Simulation summary

According to r2SCAN+rVV10, amorphous Si39Ca37B24 oxide (remark: a learned potential made the glass) has a longitudinal sound speed cL of 5.79 km/s and a shear-wave velocity VS of 3.12 km/s.
At the r2SCAN level, LuBiO4 (space group C2/c) shows an electron effective mass m* of 0.32 m_e.
According to HSE06, triclinic C14H14MnN10 (space group P-1) has a computed minimum direct energy gap of 2.33 eV.
At the r2SCAN level, rhombohedral Fe6CoPd (space group R-3m) shows an interband contribution to ε2 at 3 eV of 15 and an interband contribution to ε2 at 5 eV of 5.6.
At the r2SCAN level, monoclinic Au4InSn3 (space group P2/c) shows an average Bader volume of Au of 25.8 Å^3, an average Bader volume of In of 19.1 Å^3 and an average Bader volume of Sn of 20.5 Å^3.
At the HSE06 with spin-orbit coupling level, elpasolite caesium silver bismuth chloride (on the r2SCAN+rVV10 structure) shows a computed minimum direct energy gap of 2.76 eV.
According to HSE06, the Al_Zr–F_O pair in baddeleyite (zirconium(IV) oxide) has a trap level Et − Ev (+/0) of 0.45 eV and a trap depth Ec − Et (+/0) of 4.76 eV.
At the r2SCAN+rVV10 level, monoclinic EuGe2I6 (space group C2/m) shows a hole effective mass parallel to the layers of 8.8 m_e, a density of states effective mass of holes of 8.5 m_e, an effective valence band density of states (300 K) of 6.2e+20 per cm³, a separation of the two highest valence bands in the VBM spin channel of 0.00 eV and an energy distance to the opposite-spin VBM of 2.09 eV.